We ran r2SCAN+rVV10 on AlBiS3 (P2_1/c) (at 600 K) and found that its frequency below which heat is carried in 100 nm grains (50%) is 32 cm-1 and its frequency below which heat is carried in 100 nm grains (90%) is 175 cm-1.
When AlCr4Se8 (F-43m) (at 300 K) is calculated with r²SCAN, the frequency below which heat is carried in 100 nm grains (50%) is 52 cm-1 and the frequency below which heat is carried in 100 nm grains (90%) is 118 cm-1.
We ran r²SCAN on GaScSr2S5 (Cmc2_1) (at 600 K) and found that its frequency below which heat is carried in 100 nm grains (50%) is 60 cm-1 and its frequency below which heat is carried in 100 nm grains (90%) is 167 cm-1.
When Ba3Si2P4 (C2/c) (at 600 K) is calculated with r2SCAN+rVV10, the frequency below which heat is carried in 100 nm grains (50%) is 52 cm-1 and the frequency below which heat is carried in 100 nm grains (90%) is 175 cm-1.
We ran r²SCAN on perovskite KZnF3 (Pm-3m) (at 300 K) and found that its frequency below which heat is carried in 100 nm grains (50%) is 104 cm-1 and its frequency below which heat is carried in 100 nm grains (90%) is 271 cm-1.
We ran r²SCAN on IrBa2O5 (Pnma) (at 600 K) and found that its frequency below which heat is carried in 100 nm grains (50%) is 47 cm-1 and its frequency below which heat is carried in 100 nm grains (90%) is 241 cm-1.
We ran r²SCAN on Ir2CaP2 (P3_221) (at 600 K) and found that its frequency below which heat is carried in 100 nm grains (50%) is 57 cm-1 and its frequency below which heat is carried in 100 nm grains (90%) is 114 cm-1.
When SnCaSr2Se4 (P2/m) (at 600 K) is calculated with r2SCAN+rVV10, the frequency below which heat is carried in 100 nm grains (50%) is 56 cm-1 and the frequency below which heat is carried in 100 nm grains (90%) is 128 cm-1.
We ran r²SCAN on CaGeSeO6 (P312) (at 300 K) and found that its frequency below which heat is carried in 100 nm grains (50%) is 115 cm-1 and its frequency below which heat is carried in 100 nm grains (90%) is 272 cm-1.
We ran r2SCAN+U on Na3Co2SbO6 (C2/m) (at 300 K) and found that its frequency below which heat is carried in 100 nm grains (50%) is 104 cm-1 and its frequency below which heat is carried in 100 nm grains (90%) is 231 cm-1.
We ran r2SCAN+rVV10 on La2CaTe4 (P2/m) (at 300 K) and found that its frequency below which heat is carried in 100 nm grains (50%) is 44 cm-1 and its frequency below which heat is carried in 100 nm grains (90%) is 108 cm-1.
When Mg6TiO8 (Fm-3m) (at 600 K) is calculated with r²SCAN, the frequency below which heat is carried in 100 nm grains (50%) is 140 cm-1 and the frequency below which heat is carried in 100 nm grains (90%) is 392 cm-1.
We ran r2SCAN+U on Fe4NiCuO8 (C2/m) (at 600 K) and found that its frequency below which heat is carried in 100 nm grains (50%) is 93 cm-1 and its frequency below which heat is carried in 100 nm grains (90%) is 241 cm-1.
We ran r²SCAN on Zr3O3N2 (Cm) (at 300 K) and found that its frequency below which heat is carried in 100 nm grains (50%) is 97 cm-1 and its frequency below which heat is carried in 100 nm grains (90%) is 250 cm-1.
When Na6CeO5 (I4mm) (at 300 K) is calculated with r²SCAN, the frequency below which heat is carried in 100 nm grains (50%) is 70 cm-1 and the frequency below which heat is carried in 100 nm grains (90%) is 284 cm-1.
We ran r²SCAN on LaMgB3O7 (Cmme) (at 300 K) and found that its frequency below which heat is carried in 100 nm grains (50%) is 189 cm-1 and its frequency below which heat is carried in 100 nm grains (90%) is 556 cm-1.
When Nb2NiO6 (P321) (at 600 K) is calculated with r2SCAN+U, the frequency below which heat is carried in 100 nm grains (50%) is 71 cm-1 and the frequency below which heat is carried in 100 nm grains (90%) is 237 cm-1.
We ran r²SCAN on InSbO4 (P2_1/c) (at 600 K) and found that its frequency below which heat is carried in 100 nm grains (50%) is 108 cm-1 and its frequency below which heat is carried in 100 nm grains (90%) is 248 cm-1.
When PdBaTeO6 (P312) (at 300 K) is calculated with r²SCAN, the frequency below which heat is carried in 100 nm grains (50%) is 87 cm-1 and the frequency below which heat is carried in 100 nm grains (90%) is 279 cm-1.
We ran r²SCAN on Lu2Si2O7 (P4_32_12) (at 600 K) and found that its frequency below which heat is carried in 100 nm grains (50%) is 66 cm-1 and its frequency below which heat is carried in 100 nm grains (90%) is 146 cm-1.
When MgCsCl3 (P6_3/mmc) (at 300 K) is calculated with r2SCAN+rVV10, the frequency below which heat is carried in 100 nm grains (50%) is 113 cm-1 and the frequency below which heat is carried in 100 nm grains (90%) is 262 cm-1.
We ran r2SCAN+rVV10 on InTe (P-6m2) (at 300 K) and found that its frequency below which heat is carried in 100 nm grains (50%) is 38 cm-1 and its frequency below which heat is carried in 100 nm grains (90%) is 64 cm-1.
We ran r2SCAN+rVV10 on Ba2H2Se (P-3m1) (at 300 K) and found that its frequency below which heat is carried in 100 nm grains (50%) is 60 cm-1 and its frequency below which heat is carried in 100 nm grains (90%) is 96 cm-1.
We ran r2SCAN+rVV10 on Ca2Ba2SbAsO (I4mm) (at 300 K) and found that its frequency below which heat is carried in 100 nm grains (50%) is 65 cm-1 and its frequency below which heat is carried in 100 nm grains (90%) is 217 cm-1.
We ran r²SCAN on Ti2PbO5 (Pmmn) (at 300 K) and found that its frequency below which heat is carried in 100 nm grains (50%) is 140 cm-1 and its frequency below which heat is carried in 100 nm grains (90%) is 534 cm-1.
When Cs3V2Cl9 (P63/mmc) (at 300 K) is calculated with r2SCAN+U+rVV10, the frequency below which heat is carried in 100 nm grains (50%) is 28 cm-1 and the frequency below which heat is carried in 100 nm grains (90%) is 65 cm-1.
When Cs4SiTe4 (P-43n) (at 300 K) is calculated with r2SCAN+rVV10, the frequency below which heat is carried in 100 nm grains (50%) is 16 cm-1 and the frequency below which heat is carried in 100 nm grains (90%) is 35 cm-1.